First-principles data

## NH4SnBr3 (space group P21)
r²SCAN+rVV10 results
calculated SOC-corrected minimum direct gap: 2.41 eV

## IrAsTe (space group P21/c)
r2SCAN results
calculated SOC-corrected minimum direct gap: 0.72 eV